BaNb$_4$O$_{12}$Sr (P4/mmm), electron transport | r2SCAN + SOC | Seebeck coefficient at 300 K (doping 1e+18 per cm³): -538 μV/K | Seebeck coefficient at 300 K (doping 1e+19 per cm³): -344 μV/K | Seebeck coefficient at 300 K (doping 1e+20 per cm³): -175 μV/K | Seebeck coefficient at 300 K (doping 1e+21 per cm³): -61 μV/K
BaTe$_2$ (Pnma), electron transport | HSE06 + SOC | Seebeck coefficient at 300 K (doping 1e+18 per cm³): -519 μV/K | Seebeck coefficient at 300 K (doping 1e+19 per cm³): -322 μV/K | Seebeck coefficient at 300 K (doping 1e+20 per cm³): -132 μV/K | Seebeck coefficient at 300 K (doping 1e+21 per cm³): -27 μV/K
K(NH3)2NH2 (C2221), electrons | r2SCAN + SOC | Seebeck coefficient at 300 K (doping 1e+18 per cm³): -398 μV/K | Seebeck coefficient at 300 K (doping 1e+19 per cm³): -208 μV/K | Seebeck coefficient at 300 K (doping 1e+20 per cm³): -66 μV/K
Cl$_6$Cs$_2$LiSc (R-3m), electron transport | r2SCAN + SOC (remark: The electrons are so heavy that they may hop rather than move in bands, which the calculation assumes) | Seebeck coefficient at 300 K (doping 1e+18 per cm³): -753 μV/K | Seebeck coefficient at 300 K (doping 1e+19 per cm³): -555 μV/K | Seebeck coefficient at 300 K (doping 1e+20 per cm³): -357 μV/K | Seebeck coefficient at 300 K (doping 1e+21 per cm³): -163 μV/K
NiP (Pbca), electron transport | r2SCAN + SOC (remark: The undoped crystal's own electrons and holes change the coefficient by 10 μV/K or more up to 10²¹ per cm³ at 300 K, up to 10²¹ at 600 K and up to 10²¹ at 900 K, and the second set's often at heavier doping and lower temperature too. Those values hang on the overlap, and on giving electrons and holes the same relaxation time. r2SCAN can close a real gap. HSE06 gives these bands no gap) | Seebeck coefficient at 300 K (doping 1e+18 per cm³): -4 μV/K | Seebeck coefficient at 300 K (doping 1e+19 per cm³): -4 μV/K | Seebeck coefficient at 300 K (doping 1e+20 per cm³): -5 μV/K | Seebeck coefficient at 300 K (doping 1e+21 per cm³): -8 μV/K
Hf3ZrO8 (P1), electrons | r2SCAN + SOC | Seebeck coefficient at 300 K (doping 1e+18 per cm³): -650 μV/K | Seebeck coefficient at 300 K (doping 1e+19 per cm³): -452 μV/K | Seebeck coefficient at 300 K (doping 1e+20 per cm³): -264 μV/K | Seebeck coefficient at 300 K (doping 1e+21 per cm³): -114 μV/K
orthorhombic PdSe$_2$, valence-band holes | HSE06 + SOC | Seebeck coefficient at 300 K (doping 1e+18 per cm³): 508 μV/K | Seebeck coefficient at 300 K (doping 1e+19 per cm³): 312 μV/K | Seebeck coefficient at 300 K (doping 1e+20 per cm³): 128 μV/K | Seebeck coefficient at 300 K (doping 1e+21 per cm³): 24 μV/K
BiIrP (P2$_1$/c), valence-band holes | r2SCAN + SOC (remark: The undoped crystal's own electrons and holes change the coefficient by 10 μV/K or more up to 10¹⁸ per cm³ at 300 K, up to 10¹⁹ at 600 K and up to 10²⁰ at 900 K, and the second set's often at heavier doping and lower temperature too. Those values, of which some even have their sign reversed, hang on the gap, and on giving electrons and holes the same relaxation time. r2SCAN usually makes a gap too narrow. HSE06 gives these bands a gap of 0.44 eV) | Seebeck coefficient at 300 K (doping 1e+18 per cm³): 452 μV/K | Seebeck coefficient at 300 K (doping 1e+19 per cm³): 338 μV/K | Seebeck coefficient at 300 K (doping 1e+20 per cm³): 157 μV/K | Seebeck coefficient at 300 K (doping 1e+21 per cm³): 39 μV/K
RbLiSO4 (P21/c), holes | HSE06 + SOC (remark: The holes are so heavy that they may hop rather than move in bands, which the calculation assumes) | Seebeck coefficient at 300 K (doping 1e+18 per cm³): 758 μV/K | Seebeck coefficient at 300 K (doping 1e+19 per cm³): 560 μV/K | Seebeck coefficient at 300 K (doping 1e+20 per cm³): 362 μV/K | Seebeck coefficient at 300 K (doping 1e+21 per cm³): 166 μV/K
Mg$_5$Pd$_{10}$Si$_{16}$ (F-43m), electron transport | HSE06 + SOC | Seebeck coefficient at 300 K (doping 1e+18 per cm³): -77 μV/K | Seebeck coefficient at 300 K (doping 1e+19 per cm³): -77 μV/K | Seebeck coefficient at 300 K (doping 1e+20 per cm³): -75 μV/K | Seebeck coefficient at 300 K (doping 1e+21 per cm³): -36 μV/K
benitoite (BaO$_9$Si$_3$Ti), valence-band holes | r2SCAN + SOC | Seebeck coefficient at 300 K (doping 1e+18 per cm³): 696 μV/K | Seebeck coefficient at 300 K (doping 1e+19 per cm³): 498 μV/K | Seebeck coefficient at 300 K (doping 1e+20 per cm³): 299 μV/K | Seebeck coefficient at 300 K (doping 1e+21 per cm³): 108 μV/K
Ga3AlSb4 (P-43m), electrons | r2SCAN + SOC (remark: The undoped crystal's own electrons and holes change the coefficient by 10 μV/K or more up to 10¹⁸ per cm³ at 600 K and up to 10¹⁹ at 900 K, and the second set's often at heavier doping and lower temperature too. Those values hang on the gap, and on giving electrons and holes the same relaxation time. r2SCAN usually makes a gap too narrow. HSE06 gives these bands a gap of 0.83 eV) | Seebeck coefficient at 300 K (doping 1e+18 per cm³): -373 μV/K | Seebeck coefficient at 300 K (doping 1e+19 per cm³): -187 μV/K | Seebeck coefficient at 300 K (doping 1e+20 per cm³): -62 μV/K | Seebeck coefficient at 300 K (doping 1e+21 per cm³): -34 μV/K
Ba3Sr3Sb2N2 (P63/mmc), holes | r2SCAN + SOC (remark: The undoped crystal's own electrons and holes change the coefficient by 10 μV/K or more up to 10¹⁸ per cm³ at 900 K, and the second set's often at heavier doping and lower temperature too. Those values hang on the gap, and on giving electrons and holes the same relaxation time. r2SCAN usually makes a gap too narrow. HSE06 gives these bands a gap of 1.25 eV) | Seebeck coefficient at 300 K (doping 1e+18 per cm³): 347 μV/K | Seebeck coefficient at 300 K (doping 1e+19 per cm³): 170 μV/K | Seebeck coefficient at 300 K (doping 1e+20 per cm³): 74 μV/K
gurimite (Ba$_3$O$_8$V$_2$), electron transport | HSE06 + SOC | Seebeck coefficient at 300 K (doping 1e+18 per cm³): -676 μV/K | Seebeck coefficient at 300 K (doping 1e+19 per cm³): -478 μV/K | Seebeck coefficient at 300 K (doping 1e+20 per cm³): -283 μV/K | Seebeck coefficient at 300 K (doping 1e+21 per cm³): -108 μV/K
C$_2$CoLa (Cc), electron transport | HSE06 + SOC | Seebeck coefficient at 300 K (doping 1e+18 per cm³): -497 μV/K | Seebeck coefficient at 300 K (doping 1e+19 per cm³): -342 μV/K | Seebeck coefficient at 300 K (doping 1e+20 per cm³): -157 μV/K | Seebeck coefficient at 300 K (doping 1e+21 per cm³): -49 μV/K
Ca$_2$H$_6$Ru (Fm-3m), electron transport | HSE06 + SOC | Seebeck coefficient at 300 K (doping 1e+18 per cm³): -542 μV/K | Seebeck coefficient at 300 K (doping 1e+19 per cm³): -345 μV/K | Seebeck coefficient at 300 K (doping 1e+20 per cm³): -161 μV/K | Seebeck coefficient at 300 K (doping 1e+21 per cm³): -45 μV/K
AsNb (I4$_1$md), electron transport | HSE06 + SOC | Seebeck coefficient at 300 K (doping 1e+18 per cm³): -2 μV/K | Seebeck coefficient at 300 K (doping 1e+19 per cm³): -20 μV/K | Seebeck coefficient at 300 K (doping 1e+20 per cm³): -93 μV/K | Seebeck coefficient at 300 K (doping 1e+21 per cm³): -47 μV/K
NaLi2PO4 (Pnma), electrons | HSE06 + SOC | Seebeck coefficient at 300 K (doping 1e+18 per cm³): -420 μV/K | Seebeck coefficient at 300 K (doping 1e+19 per cm³): -228 μV/K | Seebeck coefficient at 300 K (doping 1e+20 per cm³): -77 μV/K
NbRuP (Pnma), holes | HSE06 + SOC | Seebeck coefficient at 300 K (doping 1e+18 per cm³): -4 μV/K | Seebeck coefficient at 300 K (doping 1e+19 per cm³): -4 μV/K | Seebeck coefficient at 300 K (doping 1e+20 per cm³): -4 μV/K | Seebeck coefficient at 300 K (doping 1e+21 per cm³): -2 μV/K
B$_2$S$_4$Sr (P2$_1$/c), electron transport | r2SCAN + SOC | Seebeck coefficient at 300 K (doping 1e+18 per cm³): -596 μV/K | Seebeck coefficient at 300 K (doping 1e+19 per cm³): -400 μV/K | Seebeck coefficient at 300 K (doping 1e+20 per cm³): -218 μV/K | Seebeck coefficient at 300 K (doping 1e+21 per cm³): -82 μV/K
davanite (K$_2$O$_{15}$Si$_6$Ti), electron transport | r2SCAN + SOC (remark: The electrons are so heavy that they may hop rather than move in bands, which the calculation assumes) | Seebeck coefficient at 300 K (doping 1e+18 per cm³): -748 μV/K | Seebeck coefficient at 300 K (doping 1e+19 per cm³): -550 μV/K | Seebeck coefficient at 300 K (doping 1e+20 per cm³): -351 μV/K | Seebeck coefficient at 300 K (doping 1e+21 per cm³): -146 μV/K
AlO$_5$TiY (Pbam), electron transport | HSE06 + SOC | Seebeck coefficient at 300 K (doping 1e+18 per cm³): -549 μV/K | Seebeck coefficient at 300 K (doping 1e+19 per cm³): -352 μV/K | Seebeck coefficient at 300 K (doping 1e+20 per cm³): -168 μV/K | Seebeck coefficient at 300 K (doping 1e+21 per cm³): -50 μV/K
SrTiO3 (Imma), electrons | r2SCAN + SOC | Seebeck coefficient at 300 K (doping 1e+18 per cm³): -611 μV/K | Seebeck coefficient at 300 K (doping 1e+19 per cm³): -414 μV/K | Seebeck coefficient at 300 K (doping 1e+20 per cm³): -226 μV/K | Seebeck coefficient at 300 K (doping 1e+21 per cm³): -84 μV/K
FHHgO (P2$_1$2$_1$2$_1$), valence-band holes | HSE06 + SOC | Seebeck coefficient at 300 K (doping 1e+18 per cm³): 626 μV/K | Seebeck coefficient at 300 K (doping 1e+19 per cm³): 430 μV/K | Seebeck coefficient at 300 K (doping 1e+20 per cm³): 247 μV/K | Seebeck coefficient at 300 K (doping 1e+21 per cm³): 107 μV/K
O$_5$V$_2$ (Cmcm), electron transport | r2SCAN + SOC | Seebeck coefficient at 300 K (doping 1e+18 per cm³): -690 μV/K | Seebeck coefficient at 300 K (doping 1e+19 per cm³): -492 μV/K | Seebeck coefficient at 300 K (doping 1e+20 per cm³): -296 μV/K | Seebeck coefficient at 300 K (doping 1e+21 per cm³): -113 μV/K
Cd$_4$OS$_3$ (Pmn2$_1$), valence-band holes | r2SCAN + SOC (remark: The undoped crystal's own electrons and holes change the coefficient by 10 μV/K or more up to 10¹⁸ per cm³ at 900 K, and the second set's often at heavier doping and lower temperature too. Those values hang on the gap, and on giving electrons and holes the same relaxation time. r2SCAN usually makes a gap too narrow. HSE06 gives these bands a gap of 1.77 eV) | Seebeck coefficient at 300 K (doping 1e+18 per cm³): 550 μV/K | Seebeck coefficient at 300 K (doping 1e+19 per cm³): 356 μV/K | Seebeck coefficient at 300 K (doping 1e+20 per cm³): 189 μV/K | Seebeck coefficient at 300 K (doping 1e+21 per cm³): 83 μV/K
Ba$_3$S$_2$Se (Immm), electron transport | HSE06 + SOC | Seebeck coefficient at 300 K (doping 1e+18 per cm³): -498 μV/K | Seebeck coefficient at 300 K (doping 1e+19 per cm³): -302 μV/K | Seebeck coefficient at 300 K (doping 1e+20 per cm³): -127 μV/K | Seebeck coefficient at 300 K (doping 1e+21 per cm³): -31 μV/K
Cu2ZnSiTeSe3 (Cm), electrons | HSE06 + SOC | Seebeck coefficient at 300 K (doping 1e+18 per cm³): -272 μV/K | Seebeck coefficient at 300 K (doping 1e+19 per cm³): -133 μV/K | Seebeck coefficient at 300 K (doping 1e+20 per cm³): -52 μV/K
AuBa$_2$InO$_4$ (P4/mmm), electron transport | HSE06 + SOC | Seebeck coefficient at 300 K (doping 1e+18 per cm³): -550 μV/K | Seebeck coefficient at 300 K (doping 1e+19 per cm³): -354 μV/K | Seebeck coefficient at 300 K (doping 1e+20 per cm³): -172 μV/K | Seebeck coefficient at 300 K (doping 1e+21 per cm³): -49 μV/K
Na2UW2O10 (P-1), holes | HSE06 + SOC (remark: The holes are so heavy that they may hop rather than move in bands, which the calculation assumes) | Seebeck coefficient at 300 K (doping 1e+18 per cm³): 676 μV/K | Seebeck coefficient at 300 K (doping 1e+19 per cm³): 478 μV/K | Seebeck coefficient at 300 K (doping 1e+20 per cm³): 281 μV/K | Seebeck coefficient at 300 K (doping 1e+21 per cm³): 93 μV/K
Ag$_2$AlGaTe$_4$ (I-4), valence-band holes | HSE06 + SOC | Seebeck coefficient at 300 K (doping 1e+18 per cm³): 389 μV/K | Seebeck coefficient at 300 K (doping 1e+19 per cm³): 211 μV/K | Seebeck coefficient at 300 K (doping 1e+20 per cm³): 102 μV/K | Seebeck coefficient at 300 K (doping 1e+21 per cm³): 33 μV/K
AgCa$_2$LaSe$_4$ (P2/m), electron transport | HSE06 + SOC | Seebeck coefficient at 300 K (doping 1e+18 per cm³): -477 μV/K | Seebeck coefficient at 300 K (doping 1e+19 per cm³): -282 μV/K | Seebeck coefficient at 300 K (doping 1e+20 per cm³): -115 μV/K | Seebeck coefficient at 300 K (doping 1e+21 per cm³): -16 μV/K